DFT results

Ba2ZrSnSe6 (P4/mmm) / GGA-PBEsol / volume of the unit cell (Z = 1) 287.9 Å³
AsTe2 (C2/m) / BEEF-vdW / volume of the unit cell (Z = 4) 369.7 Å³
Bi2Se2BrCl (Pm) / optPBE-vdW / volume of the unit cell (6 atoms) 195.0 Å³ / volume per atom 32.50 Å³
VNIBr3 (P-1) / LDA / volume of the unit cell (12 atoms) 319.7 Å³ / volume per atom 26.64 Å³
Nb3W5 (Im-3m) / MACE-MPA-0 (machine-learned potential) / volume of the unit cell 268.3 Å³ / number of formula units Z 2
PrOs2Si2 (I4/mmm) / GGA-PBE / volume of the unit cell 177.3 Å³ / number of atoms in the cell 10 / volume per atom 17.73 Å³
Na4La3BiS8 (R-3m) / r²SCAN+rVV10 / volume of the unit cell (hexagonal axes) 1186 Å³ / number of formula units Z 3
SnCd4S2Te3 (I4mm) / GGA-PBEsol / volume of the unit cell 504.1 Å³ / number of formula units Z 2 / volume per atom 25.21 Å³
Ti4Mo (I4/m) / r²SCAN / volume of the unit cell 168.2 Å³ / number of atoms in the cell 10
BaB6 (Pm-3m) / PET-OMat-S (machine-learned potential) / volume of the unit cell 78.16 Å³ / number of atoms in the cell 7
Ca2LaTaO6 (R-3) / r²SCAN / volume of the unit cell (hexagonal axes) 433.6 Å³ / number of formula units Z 3 / volume per atom 14.45 Å³
ZrTa2Rh (P4mm) / r²SCAN / volume of the unit cell (Z = 1) 71.28 Å³
Tl3ErSe3 (R-3) / r²SCAN / volume of the unit cell (hexagonal axes, Z = 6) 1351 Å³ / volume per atom 32.17 Å³
Ca3NP (Pm-3m) / MACE-MPA-0 (machine-learned potential) / volume of the unit cell 106.5 Å³ / number of atoms in the cell 5
rock salt cadmium(II) selenide / HSE / volume of the unit cell (8 atoms) 183.9 Å³ / volume per atom 22.98 Å³
Pd4AuTe8 (R-3m) / r²SCAN+rVV10 / volume of the unit cell (hexagonal axes, Z = 3) 1035 Å³